[r2SCAN+U+rVV10] MnO6RbWY (space group P2_1, #4): volume of the conventional unit cell = 276.6 Å³, number of atoms in the cell = 20, volume per atom = 13.83 Å³
[DFT (PBE)] Ga2InSb3 (space group Imm2, #44): volume of the unit cell = 382.4 Å³, number of atoms in the cell = 12
[DFT (r2SCAN)] Al3GeW2 (space group C2, #5): conventional cell volume (12 atoms) = 180.1 Å³, volume per atom = 15.01 Å³
[DFT (r2SCAN)] Sc4RuPd2In (space group R-3m): unit cell volume (hexagonal axes, Z = 3) = 445.7 Å³